First-principles data

Within r2SCAN, orthorhombic BaCuAs2 in Cmcm is found to have a unit-cell volume (Z = 4) of 365.6 Å³ and a volume per atom of 22.85 Å³.
cubic CoAg in Pm-3m was studied in PBE, where its unit-cell volume (2 atoms) equals 28.86 Å³.
Within MACE-MPA-0 (machine-learned potential), monoclinic AlGa3Sb3As in Cm is found to have a unit-cell volume of 451.7 Å³ and a number of formula units Z of 2.
Within r2SCAN, cubic WMnFeGa in P-43m is found to have a unit-cell volume of 200.7 Å³, a number of atoms in the cell of 16 and a volume per atom of 12.55 Å³.
Within r2SCAN, triclinic CsIn(HPO4)2 in P-1 is found to have a unit-cell volume of 553.1 Å³, a number of atoms in the cell of 42 and a volume per atom of 13.17 Å³.
Within PET-OMat-S (machine-learned potential), triclinic Ba2Sb3AsBi2 in P1 is found to have a unit-cell volume of 294.1 Å³ and a number of atoms in the cell of 8.
rhombohedral BN in R3m was studied in r2SCAN+rVV10, where its unit-cell volume (hexagonal axes) equals 105.8 Å³ and its number of formula units Z equals 9.
triclinic Cs3CuF6 in P-1 was studied in HSE06, where its unit-cell volume (Z = 1) equals 209.0 Å³.